Calculated properties

## Al2SeS4 (space group I4/m)
r²SCAN+rVV10 results
conventional cell volume (Z = 2): 298.1 Å³

## Cs2SeI6 (space group Fm-3m)
PET-MAD-S 1.6 (machine-learned potential) results
conventional cell volume: 1570 Å³
number of formula units Z: 4

## GaCl2F (space group P-1)
r²SCAN+rVV10 results
conventional cell volume: 1715 Å³
number of formula units Z: 20
volume per atom: 21.44 Å³

## WAu4 (space group R-3m)
DFT-r2SCAN results
conventional cell volume (hexagonal axes, Z = 3): 256.2 Å³